crystal  space group  method  cell volume (hexagonal axes) [Å³]  number of formula units Z
SmLiTe2  R-3m, #166  PBEsol  342.7  3